Formula  Space group  System  Method  Remark  Formation energy with the Fermi level at midgap [eV]
quartz-type BAsO4  P3121  As on B's site, in the growth that favours it most  r²SCAN with HSE06 band edges  further charges may be stable  2.17
yttrium oxide fluoride  P2$_1$/c  $\mathrm{V_{Y}}$, in the growth regime where the defect forms most readily  r²SCAN with HSE06 band edges  -  2.15
ordered ZnSe$_{0.8}$S$_{0.2}$  R3m  $\mathrm{V_{Se}}$, under growth conditions most conducive to the defect, on the 3a site at (0, 0, 0.95)  r²SCAN with HSE06 band edges  further charges may be stable  2.02
wurtz-stannite CdLi$_2$S$_4$Si  -  $\mathrm{Cd_{Li}}$, in the growth regime where the defect forms most readily  r²SCAN with HSE06 band edges  -  -0.01
BaHf$_2$O$_5$  C2/m  $\mathrm{Hf_{Ba}}$, 4i, frac. coords. 0.15 0 0.5, growth conditions minimizing the defect's E$_{form}$  r²SCAN with HSE06 band edges  further charges may be stable  -2.04
MoO$_6$TeZn  P2$_1$2$_1$2  $\mathrm{Mo_{Te}}$, in the growth regime where the defect forms most readily  r²SCAN+rVV10 with HSE06 band edges  further charges may be stable  1.71
Al$_2$MgO$_6$Ti  R3  $\mathrm{Li_{Mg}}$, in the growth regime where the defect forms most readily  r²SCAN with HSE06 band edges  further charges may be stable  0.63
Bi12TiO20  I23  Bi on Ti's site, in the growth that favours it most  r²SCAN with HSE06 band edges  further charges may be stable  0.74
rhombohedral alite (C3S)  -  $\mathrm{V_{Ca}}$, 9b lattice site, (x, y, z) = (0.17, 0.83, 0.78), growth limit where this defect forms most easily  r²SCAN with HSE06 band edges  The perfect crystal gains by a distortion that a defect or a carrier set off in another calculation, so it is probably unstable at 0 K, and these numbers are for the undistorted form  0.07
monoclinic HfO2  P21/c  interstitial Pd, in the growth that favours it most  r²SCAN with HSE06 band edges  -  4.07
CuHg$_2$InS$_4$  Pmn2$_1$  $\mathrm{Li_{Hg}}$, in the growth regime where the defect forms most readily  r²SCAN with HSE06 band edges  -  0.44
AgF$_4$NaZn  Imma  $\mathrm{Al_{Zn}}$, in the growth regime where the defect forms most readily  r²SCAN with HSE06 band edges  further charges may be stable  1.16
wurtzite-stannite Cu$_2$GeHgS$_4$  -  $\mathrm{V_{Cu}}$, in the growth regime where the defect forms most readily  r²SCAN with HSE06 band edges  -  0.25
Cu2BeSiS4  I-42m  P on Si's site, in the growth that favours it most  r²SCAN with HSE06 band edges  -  2.79
kesterite Ag$_2$SnTe$_4$Zn  -  $\mathrm{Li_{Zn}}$, in the growth regime where the defect forms most readily  r²SCAN+rVV10 with HSE06 band edges  -  0.16
lead bromoiodide  Pnma  $\mathrm{Bi_{Pb}}$, in the growth regime where the defect forms most readily  r²SCAN+rVV10 with HSE06 band edges  further charges may be stable  1.11
Ba$_2$CaTe$_3$  P-3m1  $\mathrm{La_{Ba}}$, in the growth regime where the defect forms most readily  r²SCAN+rVV10 with HSE06 band edges  -  -0.75
SrZn2As2  P-3m1  interstitial H, in the growth that favours it most  r²SCAN with HSE06 band edges  -  1.55
F$_8$Nb$_2$O  P2/c  $\mathrm{H_{i}}$, in the growth regime where the defect forms most readily  r²SCAN+rVV10 with HSE06 band edges  -  -0.33
2H-tungsten(IV) selenide  P6$_3$/mmc  vanadium at the W position, in the growth regime where the defect forms most readily  r²SCAN+rVV10 with HSE06 band edges  -  -0.13
benitoite-type KMgO$_9$P$_3$  -  $\mathrm{Mg_{K}}$, in the growth regime where the defect forms most readily  r²SCAN with HSE06 band edges  -  2.15
AgGeInTe$_4$  I-4  $\mathrm{Ag_{In}}$, in the growth regime where the defect forms most readily  r²SCAN+rVV10 with HSE06 band edges  further charges may be stable  0.44
O$_6$SnSrTe  P312  $\mathrm{Sn_{Sr}}$, in the growth regime where the defect forms most readily  r²SCAN with HSE06 band edges  further charges may be stable  2.34
S$_4$Sc$_2$Sr  Pnma  $\mathrm{Zr_{Sc}}$, 4c site at fractional coordinates (0.08, 0.25, 0.9), growth optimized for forming this defect  r²SCAN with HSE06 band edges  further charges may be stable  -0.66
O$_6$Sc$_3$Y  Ia-3  $\mathrm{V_{Sc}}$, in the growth regime where the defect forms most readily  r²SCAN with HSE06 band edges  -  2.01
Al$_2$CS  I-42d  $\mathrm{B_{C}}$, in the growth regime where the defect forms most readily  r²SCAN with HSE06 band edges  -  2.02
CuS$_7$SiY$_3$  P6$_3$  $\mathrm{Zr_{Y}}$, in the growth regime where the defect forms most readily  r²SCAN with HSE06 band edges  further charges may be stable  0.50
Ti2Pt2SnSi  Pm  P on Si's site, site 1b at 0.12 0.5 0.88, in the growth that favours it most  r²SCAN with HSE06 band edges  further charges may be stable  0.55
InAsSe3  Cmc21  In on As's site, in the growth that favours it most  r²SCAN+rVV10 with HSE06 band edges  further charges may be stable  0.04
Ga2Al2As2O9  Pbam  Ga on Al's site, in the growth that favours it most  r²SCAN with HSE06 band edges  further charges may be stable  0.24
olivine-type Mg$_2$Se$_4$Si  -  $\mathrm{Se_{i}}$, in the growth regime where the defect forms most readily  r²SCAN with HSE06 band edges  -  1.64
Ca$_4$MgN$_6$Si$_2$  Fddd  $\mathrm{V_{Si}}$, in the growth regime where the defect forms most readily  r²SCAN with HSE06 band edges  -  3.98